Simulation summary

We ran HSE06 on Bi1 Co1 O5 P1 (space group P2_1/c, no. 14) and found that its theoretical band gap is 4.59 eV.
When Co1 Mo1 Ru4 (space group R3, no. 146) is calculated with r²SCAN, the lowest optical phonon at the zone centre (negative if imaginary) is 146.7 cm⁻¹.
We ran r2SCAN with HSE06's shift on 56.2In2O3–43.8MgO glass (mol%) (remark: a learned potential made the glass) and found that its refractive index at 633 nm is 2.050.
When GaAsS4 (space group P21/c) is calculated with r2SCAN+rVV10, the hole density of states mass is 3.6 m_e, the effective density of valence states at 300 K is 1.7e+20 per cm³ and the distance to the next valence band is 0.13 eV.
When Pt3 Rh1 Y4 (space group Pmm2, no. 25) is calculated with r²SCAN, the elastic constant (C44) is 49.2 GPa, the elastic constant (C55) is 29.2 GPa and the elastic constant (C66) is 43.6 GPa.
We ran r2SCAN with HSE06 band edges on the V_O defect in K1 O13 P4 Ta1 (space group P2_12_12_1, no. 19) (at (0.1, 0.4, 0.92) on Wyckoff site 4a, growth optimized to form this defect) (remark: further charges may be stable) and found that its formation energy with Fermi level in mid gap is 0.61 eV.
When Cl4 F1 Pu1 (space group I4/m, no. 87) is calculated with r2SCAN+rVV10, the elastic constant (C16) is -1.7 GPa.
When Au1 Mn2 Zr6 (space group Immm, no. 71) is calculated with r²SCAN, the states at Fermi level with spin-orbit coupling is 0.91 per eV per atom.